DFT results

Formula	Symmetry	Method	Result
TlPd3O4	Fm-3m	DFT (r2SCAN)	high-frequency dielectric constant ε$_∞$ (r2SCAN) 10.70
rhombohedral As$_2$Cu$_4$K	R$\bar{3}$m	DFT (r2SCAN)	bulk modulus 61 GPa